When Y₂Rh₃Ge (P6₃/mmc) is calculated with r²SCAN, the unit cell volume (Z = 2) is 211.8 Å³ and the volume per atom is 17.65 Å³.
When CaNi2AgZn2 (P-3m1) is calculated with HSE03, the unit cell volume (6 atoms) is 102.1 Å³ and the volume per atom is 17.02 Å³.
When Ga3P2As (C2221) is calculated with GGA-PBE, the unit cell volume (Z = 4) is 522.0 Å³ and the volume per atom is 21.75 Å³.
We ran r²SCAN on Hf₆Al₃CN₂ (C2/m) and found that its unit cell volume is 382.2 Å³ and its number of formula units Z is 2.
We ran r²SCAN on Cs₂TaBr₆ (Fm-3m) and found that its unit cell volume (Z = 4) is 1275 Å³.
When ZrMoWO8 (Cc) is calculated with GGA-PBEsol, the unit cell volume (Z = 4) is 563.8 Å³.
When BaSrRuO₄ (I4mm) is calculated with SevenNet-0 (machine-learned potential), the unit cell volume (Z = 2) is 210.2 Å³ and the volume per atom is 15.01 Å³.
We ran r²SCAN on ZnBeTe₂ (R3m) and found that its unit cell volume (hexagonal axes, Z = 3) is 307.3 Å³.
We ran PET-OMat-S (machine-learned potential) on Sc₂C (P-3m1) and found that its unit cell volume is 54.22 Å³ and its number of atoms in the cell is 3.
When Mg₆Cd₃In (P2₁/m) is calculated with r²SCAN, the unit cell volume (Z = 2) is 431.0 Å³ and the volume per atom is 21.55 Å³.
We ran GGA-PBEsol on Ni₄GeSi₃ (Amm2) and found that its unit cell volume (16 atoms) is 187.4 Å³ and its volume per atom is 11.71 Å³.
When LaAlH₆ (R-3m) is calculated with r2SCANh, the unit cell volume (hexagonal axes) is 227.4 Å³ and the number of formula units Z is 3.
When Au₅Hg₂P₆ (C2/m) is calculated with r2SCAN+rVV10, the unit cell volume (26 atoms) is 520.8 Å³.
We ran optPBE-vdW on MgCdGe₂P₄ (I-4) and found that its unit cell volume is 368.8 Å³ and its number of atoms in the cell is 16.
We ran r²SCAN on VMn₄Co₁₄ (P-1) and found that its unit cell volume is 438.5 Å³ and its number of formula units Z is 2.
When C (Fd-3m) is calculated with HSE, the unit cell volume (8 atoms) is 44.56 Å³.
When FeB-type YNi (Pnma) is calculated with BLYP, the unit cell volume is 167.7 Å³ and the number of atoms in the cell is 8.
We ran r²SCAN on K₂RhTe₃O₁₂ (R-3m) and found that its unit cell volume (hexagonal axes, Z = 3) is 767.3 Å³.
When Heusler Rh₂MnSn (Fm-3m) is calculated with BLYP, the unit cell volume (16 atoms) is 261.0 Å³ and the volume per atom is 16.31 Å³.
We ran LDA on Ti2VB6 (R-3m) and found that its unit cell volume (hexagonal axes) is 215.1 Å³ and its number of formula units Z is 3.
When SnAg₂InBi (P3m1) is calculated with r²SCAN, the unit cell volume (Z = 2) is 255.0 Å³.
We ran r2SCAN+rVV10 on Y₄CSb₂ (I4/mmm) and found that its unit cell volume is 355.6 Å³, its number of atoms in the cell is 14 and its volume per atom is 25.40 Å³.
We ran TM on RbTlSc₂S₄ (P-6m2) and found that its unit cell volume is 186.5 Å³, its number of atoms in the cell is 8 and its volume per atom is 23.31 Å³.
When CdInGaSe₄ (I-4) is calculated with revPBE, the unit cell volume (14 atoms) is 417.4 Å³.
We ran r²SCAN on beta-Cd₃TeO₆ and found that its unit cell volume (hexagonal axes) is 811.2 Å³, its number of atoms in the cell is 60 and its volume per atom is 13.52 Å³.
When Cr₂TiTa₂C₅ (R3m) is calculated with r²SCAN (remark: doubtful), the unit cell volume (hexagonal axes) is 306.1 Å³ and the number of formula units Z is 3.
When B2 TlBr is calculated with r2SCAN+rVV10, the unit cell volume (2 atoms) is 61.46 Å³ and the volume per atom is 30.73 Å³.
When Ca₂Pd₆Ga (C2/m) is calculated with PET-MAD-S 1.6 (machine-learned potential), the unit cell volume (Z = 2) is 325.2 Å³.
When Ag2MgSiO4 (Pc) is calculated with r2SCAN+rVV10, the unit cell volume is 205.4 Å³, the number of atoms in the cell is 16 and the volume per atom is 12.84 Å³.
We ran PET-OMAD-S+D3(BJ) (machine-learned potential) on ScInN₂ (R-3m) and found that its unit cell volume (hexagonal axes) is 138.7 Å³ and its number of atoms in the cell is 12.
We ran HSE06+D3 on Hf₂ZrS₃Se₃ (R3) and found that its unit cell volume (hexagonal axes) is 656.3 Å³ and its number of atoms in the cell is 27.
When Pd₂CuGa (P4/mmm) is calculated with AM05, the unit cell volume (Z = 1) is 53.96 Å³ and the volume per atom is 13.49 Å³.